Calculated properties

Calculations on rock-salt LiF (100) deposited on tetragonal MgSiAs$_2$ (001) with r²SCAN+rVV10 yield a work of separation of 0.233 J/m², a shortest distance across of 1.99 Å and an interface dipole of -1.35 eV.